Simulation summary

monoclinic TaO2(NO3) (C2/c) / r2SCAN+rVV10 / magnetic moment 0.00 μB per formula unit
tetragonal Ti2FeIr2CuAl2 (P-4m2) / r2SCAN / magnetic moment per formula unit 0.00 μB
rhombohedral lead hafnate (PbHfO3) (R-3c) / r2SCAN+rVV10 / net magnetic moment 0.00 μB per formula unit
rhombohedral CaZrS2 (R-3m) / r2SCAN / net moment 0.00 μB/formula unit
CoPt4 (R-3m) / PBEsol (remark: other calculations of this phase find no net moment) / net moment 2.68 μB per formula unit
CuMn2BiSe4 (Cm) / PBEsol / net moment 0.00 μB per formula unit
B2 platinum manganese (Pm-3m) / WC (remark: not the ground state) / magnetic moment 4.39 μB per formula unit
Sc4Si (Fm-3m) / r2SCAN / magnetic moment per formula unit 3.19 μB
rhombohedral LaNb6Se8 (R-3) / PBE / net moment 0.00 μB/formula unit
hexagonal AuMnP (P-62m) / PBE (remark: another spin order may be lower) / net magnetic moment per formula unit 3.58 μB
orthorhombic RbNiVF6 (Imma) / r2SCAN / net moment 0.00 μB per formula unit
orthorhombic CaV2O5 (Pmmn) / PBEsol (remark: not the ground state) / magnetic moment 2.0 μB/formula unit